First-principles data

tetragonal Al<sub>3</sub>BaGa [I4mm, #107] by r²SCAN → average QTAIM atomic volume of Ba 26.3 Å^3, average QTAIM atomic volume of Ga 29.4 Å^3, average QTAIM atomic volume of Al 19.7 Å^3
monoclinic Ba<sub>6</sub>NiPd<sub>2</sub> [C2/m, #12] by r²SCAN+rVV10 → average QTAIM atomic volume of Ba 45.2 Å^3, average QTAIM atomic volume of Ni 37.5 Å^3, average QTAIM atomic volume of Pd 42.2 Å^3
orthorhombic AuKO<sub>2</sub>Tl<sub>2</sub> [Pnnm, #58] by r²SCAN+rVV10 → average QTAIM atomic volume of K 19.2 Å^3, average QTAIM atomic volume of Tl 29.7 Å^3, average QTAIM atomic volume of Au 28.2 Å^3, average QTAIM atomic volume of O 13.5 Å^3
tetragonal Ga<sub>3</sub>MgPd<sub>4</sub>Y<sub>2</sub> [P-4m2, #115] by r²SCAN → average QTAIM atomic volume of Y 16.2 Å^3, average QTAIM atomic volume of Mg 6.0 Å^3, average QTAIM atomic volume of Pd 23.7 Å^3, average QTAIM atomic volume of Ga 17.5 Å^3
orthorhombic Ge<sub>3</sub>Li<sub>2</sub>Y<sub>2</sub> [Cmcm, #63] by r²SCAN → average QTAIM atomic volume of Li 3.3 Å^3, average QTAIM atomic volume of Y 17.1 Å^3, average QTAIM atomic volume of Ge 31.0 Å^3
monoclinic GePd<sub>2</sub>Pt<sub>8</sub> [C2/m, #12] by r²SCAN → average QTAIM atomic volume of Pd 14.0 Å^3, average QTAIM atomic volume of Pt 15.9 Å^3, average QTAIM atomic volume of Ge 11.3 Å^3
CaCoP [P4/nmm] by r²SCAN+rVV10 → average QTAIM atomic volume of Ca 17.1 Å^3, average QTAIM atomic volume of Co 11.4 Å^3, average QTAIM atomic volume of P 27.6 Å^3
orthorhombic Fe<sub>11</sub>MoY [Imm2, #44] by r²SCAN → average QTAIM atomic volume of Y 14.2 Å^3, average QTAIM atomic volume of Mo 15.9 Å^3, average QTAIM atomic volume of Fe 13.1 Å^3
Rb4Mg3Br10 [I4/mmm] by r²SCAN+rVV10 → average QTAIM atomic volume of Rb 29.0 Å^3, average QTAIM atomic volume of Mg 5.8 Å^3, average QTAIM atomic volume of Br 38.9 Å^3
Cu6Au8Ga [R-3] by r²SCAN → average QTAIM atomic volume of Cu 11.0 Å^3, average QTAIM atomic volume of Au 20.3 Å^3, average QTAIM atomic volume of Ga 14.3 Å^3
cubic LaMgPt<sub>4</sub> [F-43m, #216] by r²SCAN → average QTAIM atomic volume of La 19.5 Å^3, average QTAIM atomic volume of Mg 7.2 Å^3, average QTAIM atomic volume of Pt 21.3 Å^3
orthorhombic Mn<sub>10</sub>ScSi<sub>2</sub> [Cmcm, #63] by r²SCAN → average QTAIM atomic volume of Sc 11.6 Å^3, average QTAIM atomic volume of Mn 13.8 Å^3, average QTAIM atomic volume of Si 16.7 Å^3
triclinic C<sub>10</sub>H<sub>10</sub>O<sub>6</sub> [P-1, #2] by r²SCAN+rVV10 → average QTAIM atomic volume of C 8.3 Å^3, average QTAIM atomic volume of H 4.9 Å^3, average QTAIM atomic volume of O 15.1 Å^3
orthorhombic CuGeScSe<sub>3</sub> [Cmcm, #63] by r²SCAN → average QTAIM atomic volume of Cu 12.5 Å^3, average QTAIM atomic volume of Sc 10.7 Å^3, average QTAIM atomic volume of Ge 21.0 Å^3, average QTAIM atomic volume of Se 29.1 Å^3
C10H12ClNO2 [P-1] by r²SCAN+rVV10 → average QTAIM atomic volume of C 9.0 Å^3, average QTAIM atomic volume of H 6.1 Å^3, average QTAIM atomic volume of O 15.7 Å^3, average QTAIM atomic volume of N 13.5 Å^3, average QTAIM atomic volume of Cl 31.6 Å^3
HfCuGaGe [P4/nmm] by r²SCAN → average QTAIM atomic volume of Hf 14.3 Å^3, average QTAIM atomic volume of Cu 12.9 Å^3, average QTAIM atomic volume of Ga 18.5 Å^3, average QTAIM atomic volume of Ge 18.9 Å^3
Rh2CuZn [C2/m] by r²SCAN → average QTAIM atomic volume of Rh 15.2 Å^3, average QTAIM atomic volume of Cu 11.3 Å^3, average QTAIM atomic volume of Zn 11.0 Å^3
monoclinic GeIrLa<sub>4</sub> [P2<sub>1</sub>/m, #11] by r²SCAN → average QTAIM atomic volume of La 28.1 Å^3, average QTAIM atomic volume of Ir 35.6 Å^3, average QTAIM atomic volume of Ge 37.0 Å^3
cubic LiPuRhRu [F-43m, #216] by r²SCAN → average QTAIM atomic volume of Li 3.1 Å^3, average QTAIM atomic volume of Pu 18.6 Å^3, average QTAIM atomic volume of Ru 20.6 Å^3, average QTAIM atomic volume of Rh 20.5 Å^3
tetragonal La<sub>2</sub>S<sub>4</sub>Yb [I-42d, #122] by r²SCAN → average QTAIM atomic volume of La 20.2 Å^3, average QTAIM atomic volume of Yb 16.1 Å^3, average QTAIM atomic volume of S 26.5 Å^3
tetragonal KNpO<sub>4</sub>Rb [I4mm, #107] by r²SCAN+U → average QTAIM atomic volume of Rb 25.4 Å^3, average QTAIM atomic volume of K 20.6 Å^3, average QTAIM atomic volume of Np 13.9 Å^3, average QTAIM atomic volume of O 16.3 Å^3
CNb<sub>2</sub>S MAX phase by r²SCAN → average QTAIM atomic volume of Nb 12.2 Å^3, average QTAIM atomic volume of C 11.6 Å^3, average QTAIM atomic volume of S 19.2 Å^3
Ce2NBr3 [I41/a] by r²SCAN+U → average QTAIM atomic volume of Ce 20.9 Å^3, average QTAIM atomic volume of N 16.0 Å^3, average QTAIM atomic volume of Br 35.5 Å^3
orthorhombic Al<sub>4</sub>BaS<sub>7</sub> [Pmn2<sub>1</sub>, #31] by r²SCAN → average QTAIM atomic volume of Ba 29.4 Å^3, average QTAIM atomic volume of Al 5.1 Å^3, average QTAIM atomic volume of S 32.3 Å^3
YTi4Rh5 [P4/mmm] by r²SCAN → average QTAIM atomic volume of Y 15.2 Å^3, average QTAIM atomic volume of Ti 9.4 Å^3, average QTAIM atomic volume of Rh 21.0 Å^3
Mg5MnSb4 [P3m1] by r²SCAN+rVV10 → average QTAIM atomic volume of Mg 7.4 Å^3, average QTAIM atomic volume of Mn 17.8 Å^3, average QTAIM atomic volume of Sb 49.9 Å^3
rhombohedral Bi<sub>2</sub>ITe [R-3m, #166] by r²SCAN+rVV10 → average QTAIM atomic volume of Bi 33.0 Å^3, average QTAIM atomic volume of Te 42.0 Å^3, average QTAIM atomic volume of I 44.6 Å^3
Ce1 Co9 Si4 [No. 140] by r²SCAN → average QTAIM atomic volume of Ce 18.3 Å^3, average QTAIM atomic volume of Co 11.5 Å^3, average QTAIM atomic volume of Si 12.3 Å^3
cubic O<sub>12</sub>Sc<sub>2</sub>Si<sub>3</sub>Sr<sub>3</sub> [Ia-3d, #230] by r²SCAN → average QTAIM atomic volume of Sr 15.6 Å^3, average QTAIM atomic volume of Sc 8.4 Å^3, average QTAIM atomic volume of Si 2.9 Å^3, average QTAIM atomic volume of O 14.6 Å^3
orthorhombic Al<sub>3</sub>Hf<sub>2</sub>NiRh<sub>2</sub>Ti [Amm2, #38] by r²SCAN → average QTAIM atomic volume of Hf 13.7 Å^3, average QTAIM atomic volume of Ti 10.5 Å^3, average QTAIM atomic volume of Ni 24.2 Å^3, average QTAIM atomic volume of Rh 25.2 Å^3, average QTAIM atomic volume of Al 9.8 Å^3
tetragonal GeHf<sub>2</sub>Pt<sub>9</sub> [P4/mmm, #123] by r²SCAN → average QTAIM atomic volume of Hf 11.2 Å^3, average QTAIM atomic volume of Pt 17.2 Å^3, average QTAIM atomic volume of Ge 12.6 Å^3
orthorhombic Ba<sub>2</sub>GePd [Amm2, #38] by r²SCAN → average QTAIM atomic volume of Ba 31.5 Å^3, average QTAIM atomic volume of Pd 32.9 Å^3, average QTAIM atomic volume of Ge 34.1 Å^3